Calculated properties

Rb3Au3As2 [No. 166]
functional: r2SCAN+rVV10
η_Q(As): 0.00

Sr6PN2 [No. 148]
functional: r2SCAN+rVV10
η_Q(Sr): 0.60
η_Q(P): 0.00

Li2TiTaIr2Ga2 [P-4m2]
functional: DFT (r2SCAN)
η_Q(Ta): 0.00
magnitude of the Ta quadrupole coupling constant: 195 MHz
highest zero-field quadrupole resonance frequency of the Ta nuclei: 41.8 MHz

LaZrNi2As2 [No. 164]
functional: DFT (r2SCAN)
η_Q(Ni): 0.00
magnitude of the Ni quadrupole coupling constant: 10.2 MHz
highest zero-field quadrupole resonance frequency of the Ni nuclei: 5.08 MHz
arsenic electric field gradient (V_zz): -0.18 ×10²¹ V/m²
η_Q(As): 0.00
magnitude of the As quadrupole coupling constant: 1.35 MHz

LaMgIrIn3 [No. 51]
functional: DFT (r2SCAN)
η_Q(La): 0.98
magnitude of the La quadrupole coupling constant: 36.5 MHz
highest zero-field quadrupole resonance frequency of the La nuclei: 7.01 MHz
magnesium electric field gradient (V_zz): -3.90 ×10²¹ V/m²
η_Q(Mg): 0.05

Hf2Pt9In [No. 123]
functional: DFT (r2SCAN)
η_Q(Hf): 0.00
indium electric field gradient (V_zz): 2.22 ×10²¹ V/m²
η_Q(In): 0.00

SrLa2Pt [No. 166]
functional: DFT (r2SCAN)
η_Q(Sr): 0.00
η_Q(La): 0.00

SrCo3Pd4O12 [Im-3]
functional: r2SCAN+U
η_Q(O): 0.62
magnitude of the O quadrupole coupling constant: 8.94 MHz
highest zero-field quadrupole resonance frequency of the O nuclei: 2.52 MHz

Ti6Sn2N [No. 225]
functional: DFT (r2SCAN)
η_Q(N): 0.00
magnitude of the N quadrupole coupling constant: 0.111 MHz
highest zero-field quadrupole resonance frequency of the N nuclei: 0.083 MHz

K2TcBr6 [No. 225]
functional: r2SCAN+rVV10
η_Q(Br): 0.01
magnitude of the Br quadrupole coupling constant: 227 MHz
highest zero-field quadrupole resonance frequency of the Br nuclei: 114 MHz